According to DFT (r2SCAN), a (001)-oriented BaIr₂Si₉ surface (C2/c, No. 15) (Si-terminated, with 2 Si beneath) has an outer atoms move out from slab middle (Si) of -0.30 Å.

At the DFT (r2SCAN) level, a (011̄2)-oriented SrCa₂LaAu₄ surface (R3̄m, No. 166) (terminated by a half layer of Ca, with 2 Au beneath) shows an outer atoms move out from slab middle (Ca) of -0.10 Å.